First-principles data

| Formula | Space group | Method | Remark | Result |
|---|---|---|---|---|
| Ca₂SnTe₃ | Immm, orthorhombic | PET-OMAD-S (machine-learned potential) | - | cell volume (12 atoms) 376.4 Å³ |
| Ru₄Pd₄Sb₃As | P4̄3m, cubic | optB86b-vdW | - | cell volume 215.3 Å³; number of formula units Z 1; volume per atom 17.94 Å³ |
| K₂NaBi | F4̄3m, cubic | WC | - | cell volume (Z = 4) 551.4 Å³ |
| In2TeSe4 | I4/m | r2SCAN+rVV10 | - | cell volume (Z = 2) 398.7 Å³; volume per atom 28.48 Å³ |
| PtNiGeSi | P2₁/m, monoclinic | r²SCAN | - | cell volume (Z = 2) 114.0 Å³ |
| La₆Sb₂Te₃Se | C2/m, monoclinic | r2SCAN+rVV10 | - | cell volume 796.3 Å³; number of formula units Z 2 |
| BaCu₂Sb₂ | I4/mmm, tetragonal | r²SCAN | - | cell volume (Z = 6) 712.5 Å³ |
| V₂SiN | P4/mmm, tetragonal | PET-OMat-S (machine-learned potential) | not the ground state | cell volume (Z = 1) 47.39 Å³ |
| CuFe₄S₄ | Pmmn, orthorhombic | r2SCAN+rVV10 | - | cell volume 305.3 Å³; number of formula units Z 2 |
| SiCl₃ | R3̄, rhombohedral | rev-vdW-DF2 | - | cell volume (hexagonal axes) 681.1 Å³; number of atoms in the cell 24 |
| BaMg5Au2 | Immm | PET-OMAD-S (machine-learned potential) | - | cell volume (Z = 2) 386.4 Å³; volume per atom 24.15 Å³ |
| gallium(III) telluride | Cc, monoclinic | r²SCAN | - | cell volume (Z = 4) 642.0 Å³; volume per atom 32.10 Å³ |
| LiNaSO₄ | I4̄, tetragonal | TM | - | cell volume 185.5 Å³; number of formula units Z 2; volume per atom 13.25 Å³ |
| SnGe₄Si₇ | P3m1, trigonal | LDA | - | cell volume 254.5 Å³; number of formula units Z 1 |
| TaPtCoZn | F4̄3m, cubic | r²SCAN | not the ground state | cell volume (Z = 4) 232.9 Å³ |
| silver gallium telluride | I4̄2d, tetragonal | HSE06 | - | cell volume 493.5 Å³; number of atoms in the cell 16 |